DFT results

A neutral missing Cl atom (v$_\text{Cl}$) (2-fold site) in PbCdOCl$_2$ (P2$_1$/c, no. 14) (40-atom cell) was studied in r²SCAN, where its net spin moment of the cell equals 1 μB and its largest spin moment on one atom equals 0.092 μB.

Within r²SCAN, Ti$_6$InSb$_2$ (P$\bar{6}$2m, no. 189) is found to have a bulk modulus of 117 GPa.